With PBEsol+DMFT, we obtain for Co3PdSe4S4 in C2/m an electronic specific heat coefficient of 13.02 mJ/(mol K²).
Calculations on AlLa in Pm-3m with PBEsol yield an average linear CTE at 300 K of 10.18 10⁻⁶/K, a Grüneisen parameter at 300 K of 1.107, a molar heat capacity at constant pressure and 300 K of 48.64 J/(mol K) and a S_298.15 of 77.66 J/(mol K).
Calculations on La4CuO7 in C2/m with r²SCAN yield a C_V,m at 50 K of 52 J/(mol K), a C_V,m at 100 K of 127 J/(mol K), a C_V,m at 200 K of 217 J/(mol K), a C_V,m at 298 K of 256 J/(mol K), a C_V,m at 600 K of 287 J/(mol K) and a C_V,m at 1000 K of 295 J/(mol K).
Calculations on YRh3B2 in P6/mmm with r²SCAN yield a formation energy relative to the convex hull of 2 meV/atom, a cohesive energy of the solid of 6.24 eV/atom, a density of states at the Fermi level of 0.36 per eV per atom, a bare Sommerfeld coefficient of 5.04 mJ/(mol K²) and a mass density of 8.87 g/cc.